Computed values

| crystal | space group | theory | r2SCAN-calculated K_Reuss at 300 K [GPa] |
|---|---|---|---|
| Ru3W | P6_3/mmc | r2SCAN, Reuss's bound at 300 K | 322.6 |